Computed values

trigonal W3TaFe8 (P3m1, No. 156) | DFT (PBE) (remark: doubtful) | cell volume (12 atoms): 148.9 Å³
tetragonal Gd2AuSn4 (P-4m2, No. 115) | DFT (PBEsol) | cell volume: 178.5 Å³ | number of formula units Z: 1
monoclinic CoAuBi3 (P21/m, No. 11) | PET-OMat-S (machine-learned potential) | cell volume: 253.9 Å³ | number of atoms in the cell: 10 | volume per atom: 25.39 Å³
tetragonal In4LaCd (P4/mmm, No. 123) | HSE06 hybrid DFT | cell volume (Z = 1): 161.6 Å³ | volume per atom: 26.93 Å³
cubic KTaO3 | DFT (PBEsol) | cell volume: 63.53 Å³ | number of formula units Z: 1
orthorhombic ZrSiGe2 (Amm2, No. 38) | DFT (PBE) | cell volume: 168.0 Å³ | number of formula units Z: 2
rhombohedral IrPd2AgO6 (R3, No. 146) | DFT (PBEsol) | cell volume (hexagonal axes): 348.2 Å³ | number of formula units Z: 3 | volume per atom: 11.61 Å³
tetragonal ordered InSb0.5As0.5 (P-4m2, No. 115) | PBE+D4 | cell volume (4 atoms): 126.7 Å³ | volume per atom: 31.67 Å³
tetragonal CoPt4Ni (P4/mmm, No. 123) | DFT (PBEsol) | cell volume (6 atoms): 81.77 Å³ | volume per atom: 13.63 Å³
tetragonal PtZn2Cu4 (I4/mmm, No. 139) | vdW-DF-cx | cell volume (Z = 2): 194.7 Å³
spinel Mg2SiO4 | r2SCAN meta-GGA | cell volume (56 atoms): 521.9 Å³ | volume per atom: 9.320 Å³
tetragonal Hg2SnSe4 (I-4, No. 82) | r2SCAN meta-GGA | cell volume (14 atoms): 406.1 Å³
tetragonal Cs2TeCl4Br2 (I4/mmm, No. 139) | vdW-DF3-opt1 | cell volume: 574.3 Å³ | number of formula units Z: 2
tetragonal ordered Mg0.6Cd0.4O (I4/mmm, No. 139) | DFT (PBEsol) | cell volume: 222.7 Å³ | number of atoms in the cell: 20
tetragonal LiAgSc2S4 (I-4, No. 82) | r2SCAN meta-GGA | cell volume: 376.0 Å³ | number of atoms in the cell: 16 | volume per atom: 23.50 Å³
alpha-cristobalite GeO2 (P41212, No. 92) | SevenNet-0 (machine-learned potential) | cell volume: 189.0 Å³ | number of atoms in the cell: 12 | volume per atom: 15.75 Å³
tetragonal Hf3Ge2 (P4/mbm, No. 127) | r2SCAN meta-GGA | cell volume (10 atoms): 187.5 Å³ | volume per atom: 18.75 Å³
SnPb4SSe4 (C2/m) | PET-OMat-S (machine-learned potential) | cell volume (Z = 2): 579.7 Å³
Zr2AgAs4 (P-4m2) | PET-OMat-S (machine-learned potential) | cell volume (Z = 1): 141.0 Å³ | volume per atom: 20.15 Å³
Cd2InSbS4Br2 (Cm) | DFT (PBE) | cell volume: 558.3 Å³ | number of atoms in the cell: 20
Cu2CdSnBi2 (P-4m2) | MACE-MPA-0 (machine-learned potential) | cell volume: 145.4 Å³ | number of formula units Z: 1
rhombohedral MgIn4SnS8 (R3m, No. 160) | r2SCAN meta-GGA | cell volume (hexagonal axes, Z = 3): 996.7 Å³
Y4PNS2 (P2/m) | HSE06 hybrid DFT | cell volume (8 atoms): 158.2 Å³ | volume per atom: 19.78 Å³
LaIrIn (P-62m) | r2SCAN meta-GGA | cell volume (9 atoms): 209.3 Å³
CaSmGa (P63/mmc) | r2SCAN meta-GGA | cell volume (6 atoms): 160.3 Å³
rhombohedral PtCu2Al2 (R3m, No. 160) | SevenNet-l3i5 (machine-learned potential) | cell volume (hexagonal axes, Z = 3): 211.2 Å³
tetragonal HfTi3C4 (P4/mmm, No. 123) | r2SCAN meta-GGA | cell volume: 86.35 Å³ | number of formula units Z: 1
colquiriite-type LiCaVF6 (P-31c) | DFT (PBE) | cell volume: 232.2 Å³ | number of formula units Z: 2
orthorhombic TaW2 (Fmmm, No. 69) | DFT (PBE) | cell volume (12 atoms): 200.4 Å³
tetragonal RuMo2 (I4/mmm, No. 139) | MACE-MPA-0 (machine-learned potential) | cell volume (6 atoms): 91.07 Å³
orthorhombic Pt3Au (Cmmm, No. 65) | PET-OMAD-S (machine-learned potential) | cell volume (Z = 2): 123.6 Å³
orthorhombic RuTa2O7 (Pnna, No. 52) | r2SCAN+rVV10 | cell volume: 459.6 Å³ | number of formula units Z: 4 | volume per atom: 11.49 Å³